Calculated properties

| Compound | Symmetry | Method | Result | expt. |
|---|---|---|---|---|
| BaSF | #12 | r2SCAN | optical dielectric constant 3.57; ionic dielectric constant ε_ion 5.97; refractive index n 1.89; birefringence magnitude 0.120; electronic zero-frequency reflectivity R(0) 0.095; electronic polarizability 7.53 Å³ per formula unit | - |
| Ba2FeNbO6 | Fm-3m | HSE06 | optical dielectric constant 5.06; refractive index n 2.25; birefringence magnitude 0.000; electronic zero-frequency reflectivity R(0) 0.148; electronic polarizability 18.4 Å³ per formula unit | - |
| NaH2AsO4·H2O | #11 | HSE06 | optical dielectric constant 2.34; refractive index n 1.53; birefringence magnitude 0.033; electronic zero-frequency reflectivity R(0) 0.044; electronic polarizability 8.13 Å³ per formula unit | NaH2AsO4(H2O)1 (orthorhombic): refractive index = 1.5535 (at 589 nm) |
| alumotantite (aluminum orthotantalate) | - | r2SCAN | optical dielectric constant 4.50; ionic dielectric constant ε_ion 28.5; refractive index n 2.12; birefringence magnitude 0.115; electronic zero-frequency reflectivity R(0) 0.129; electronic polarizability 7.72 Å³ per formula unit | - |
| manganous carbonate (MnCO3) | #13 | r2SCAN+U and HSE06 | optical dielectric constant 2.99; ionic dielectric constant ε_ion 5.70; refractive index n 1.73; birefringence magnitude 0.215; electronic zero-frequency reflectivity R(0) 0.071; electronic polarizability 5.10 Å³ per formula unit | MnCO3 (calcite type, R-3c): refractive index = 1.738 (geometric mean of ordinary (twice) and extraordinary indices); MnCO3 (rhodochrosite, R-3c): size of the birefringence = 0.22 (at 589 nm) |
| Ca3Ga2O6 (calcium gallium oxide) | #139 | HSE06 | optical dielectric constant 3.51; refractive index n 1.87; birefringence magnitude 0.042; electronic zero-frequency reflectivity R(0) 0.092; electronic polarizability 14.6 Å³ per formula unit | - |
| NaBi3S5 (sodium bismuth sulfide) | #12 | r2SCAN | optical dielectric constant 10.01 | - |
| AgMgCrF6 | P-31c | HSE06 | optical dielectric constant 2.25; refractive index n 1.50; birefringence magnitude 0.021; electronic zero-frequency reflectivity R(0) 0.040; electronic polarizability 8.52 Å³ per formula unit | - |